{"formula": "NaTlCl₂", "sg": "Fd3̄m", "xc": "r2SCAN+rVV10", "density [g/cm³]": 4.64, "energy above competing phases [meV/atom]": 40, "cohesive energy [eV/atom]": 3.17}